First-principles data

cubic AlLa₃O (No. 221) / r2SCAN+rVV10 / calculated band gap: 0.0 eV
trigonal CdMg₄Te₅ (No. 156), p-type carriers / HSE06 with spin–orbit coupling / Seebeck coefficient at 900 K (doping 1e+18 per cm³): 536 μV/K / Seebeck coefficient at 900 K (doping 1e+19 per cm³): 342 μV/K / Seebeck coefficient at 900 K (doping 1e+20 per cm³): 176 μV/K / Seebeck coefficient at 900 K (doping 1e+21 per cm³): 80 μV/K
tetragonal BMg₂Pd₆ (No. 123) / r2SCAN / reflectance (450 nm): 58 % / reflectance (550 nm): 63 % / reflectance (633 nm): 64 % / reflectance (650 nm): 65 %
tetragonal Au₂Pd₃Ti₃ (No. 123) / r2SCAN / volume: 16 Å³/atom
orthorhombic BaGaZn (No. 44) / r2SCAN / electrons per atom (filled shells, Ba 5p): 6.0 / band centre from the Fermi level (filled shells, Ba 5p): -13.87 eV / electrons per atom (filled shells, Zn 3d): 10 / band centre from the Fermi level (filled shells, Zn 3d): -7.37 eV / electrons per atom (filled shells, Ga 4s): 1.6 / band centre from the Fermi level (filled shells, Ga 4s): -5.86 eV
orthorhombic MnPTa (100) surface (No. 62), outermost layer a half-occupied layer of Ta, subsurface Ta / r2SCAN / work function: 4.0 eV
hexagonal IrPY (No. 194) / r2SCAN / interband ε2 (3 eV): 7.8 / interband ε2 (5 eV): 7.2
cubic Ba₂InO₆Sc (No. 225) / r2SCAN / log moment slope with log volume: 0.25 / hydrostatic bulk modulus: 120 GPa